First-principles data

[DFT-r2SCAN] MnPd2Zn intermetallic (I4/mmm): electric field gradient Vzz at Mn = -1.52 ×10²¹ V/m², quadrupole asymmetry parameter for manganese = 0.00, unsigned quadrupole coupling constant (QCC) of Mn = 12.1 MHz, highest NQR transition frequency for Mn = 3.64 MHz, electric field gradient Vzz at Pd = 4.81 ×10²¹ V/m², quadrupole asymmetry parameter for palladium = 0.00
[DFT-r2SCAN] Ti2Pu2O5Se2 (I4/mmm): interband imaginary permittivity ε″ at 3 eV = 3.5, interband imaginary permittivity ε″ at 5 eV = 6.5
[DFT (LDA)] barium strontium silicide BaSrSi (Pnma) (remark: without LO-TO splitting): maximum zone-center phonon frequency (no LO-TO splitting) = 224 cm⁻¹
[DFT-r2SCAN] ordered MgZrGa0.5Al0.5 (P-6m2): unsigned quadrupole coupling constant (QCC) of Ga = 12.2 MHz, highest NQR transition frequency for Ga = 6.09 MHz, electric field gradient Vzz at Al = 1.18 ×10²¹ V/m², quadrupole asymmetry parameter for aluminum = 0.00, unsigned quadrupole coupling constant (QCC) of Al = 4.18 MHz, highest NQR transition frequency for Al = 1.25 MHz
[r2SCAN+D3(BJ)] ordered PtS0.6SeTe0.4 (P3m1): lowest zone-center optical phonon frequency (negative if imaginary) = 14.00 cm⁻¹
[DFT-HSE06] neodymium europium copper sulfide NdEuCuS3 (Pnma) (remark: 4f levels left out): theoretical minimum direct energy gap = 1.21 eV
[DFT-r2SCAN] strontium magnesium oxide SrMg2O3 (Immm): magnetic moment = 0.0 μ_B/atom
[r2SCAN+rVV10] Sc2SiTe (R-3m): shear modulus of elasticity = 45 GPa, E = 113 GPa